DFT results

Calculations on Heusler ScPd2Al in Fm-3m with r2SCAN meta-GGA yield a phonon-limited resistivity at 300 K along the most conductive direction (r2SCAN, with any spin-orbit correction) of 19.49 μΩ-cm.